Calculated properties

Within rev-vdW-DF2, Sn4Ge10SiC [P1] (remark: doubtful: it includes the strain energy of another functional's geometry) is found to have a ΔEf of 0.2 eV per atom. Within PBEsol, Bi1 Mg1 Sc1 [P4/nmm] is found to have a ΔEf of -0.4 eV per atom. Cd1 Mg1 Se2 Te1 Zn1 [Cmc21] was studied in LDA, where its ΔEf equals -0.7 eV per atom. When Br2 Mn1 (hexagonal, P-3m1) is measured, the formation enthalpy is -1.33 eV/atom (298 K). Within r²SCAN+U+rVV10, Br2 Mn1 [P-3] is found to have a ΔEf of -1.2 eV per atom.